Task: estimate the r2SCAN meta-GGA result for C2 Ga1 Ge1 Sc4 (P-6m2, #187).
Answer: bulk elastic modulus 101 GPa

Q: What does r2SCAN meta-GGA give for Ca1 Ga1 Ge3 (P21/m, #11)?
A: The bulk elastic modulus is 57 GPa.

Task: estimate the r2SCAN meta-GGA result for Sr3WO6 (P21/c).
Answer: bulk elastic modulus 117 GPa

Q: What does r2SCAN+rVV10 give for Cd2GeAs4 (Pnma)?
A: The bulk elastic modulus is 52 GPa.

Q: What does r2SCAN meta-GGA give for potassium bismuth tungstate (KBiW2O8) (C2/c, #15)?
A: The bulk elastic modulus is 90 GPa.

Task: estimate the r2SCAN meta-GGA result for In7 Ir2 La1 (I4/mmm, #139).
Answer: bulk elastic modulus 83 GPa

Q: What does r2SCAN meta-GGA give for Rh2FeGe (I4/mmm)?
A: The bulk elastic modulus is 221 GPa.

Task: estimate the r2SCAN meta-GGA result for Al1 Cu2 Li1 (Fm-3m, #225).
Answer: bulk elastic modulus 99 GPa

Q: What does r2SCAN meta-GGA give for Cu2 S2 Se2 Si1 Zn1 (Fmm2, #42)?
A: The bulk elastic modulus is 79 GPa.

Q: What does r2SCAN meta-GGA give for Ca2 La1 Zn2 (Cmcm, #63)?
A: The bulk elastic modulus is 31 GPa.

Q: What does r2SCAN meta-GGA give for Cs2 O4 Ti1 Zn1 (P21, #4)?
A: The bulk elastic modulus is 45 GPa.

Task: estimate the r2SCAN meta-GGA result for As3 Se1 Sn4 (I4/mmm, #139).
Answer: bulk elastic modulus 66 GPa

Task: estimate the r2SCAN meta-GGA result for Hf2Fe2Si2C (C2/m).
Answer: bulk elastic modulus 166 GPa

Q: What does Stillinger-Weber (force field) give for ordered Hg0.25Zn0.75S0.25Te0.75 (Amm2, #38)?
A: The bulk elastic modulus is 58 GPa.

Task: estimate the r2SCAN meta-GGA result for Al8 Ca1 Fe4 (I4/mmm, #139).
Answer: bulk elastic modulus 101 GPa

Task: estimate the r2SCAN+rVV10 result for 1T-titanium(IV) sulfide.
Answer: bulk elastic modulus 42 GPa
Experimentally, TiS2 (P-3m1) has a bulk modulus of 45.9 GPa.

Q: What does r2SCAN meta-GGA give for Pt5 Rh3 (P4/mmm, #123)?
A: The bulk elastic modulus is 256 GPa.

Q: What does r2SCAN meta-GGA give for Cu1 Pt4 Se8 (F-43m, #216)?
A: The bulk elastic modulus is 67 GPa.

Q: What does r2SCAN meta-GGA give for BaMg2 (P63/mmc)?
A: The bulk elastic modulus is 23 GPa.

Task: estimate the r2SCAN+rVV10 result for Ho1 K1 S2 (R-3m, #166).
Answer: bulk elastic modulus 51 GPa

Q: What does MACE-MPA-0+D3(BJ) (machine-learned potential) give for Cl1 H2 I3 Y2 (P3m1, #156)?
A: The bulk elastic modulus is 28 GPa.

Q: What does r2SCAN+rVV10 give for Sr4SbI5 (C2/m)?
A: The bulk elastic modulus is 18 GPa.

Q: What does HSE06 hybrid DFT give for Ag1 Cu1 P1 S4 (I-4, #82)?
A: The bulk elastic modulus is 41 GPa.

Q: What does PET-MAD-S 1.6 (machine-learned potential) give for Ba2MgBi2 (Cmc21)?
A: The bulk elastic modulus is 24 GPa.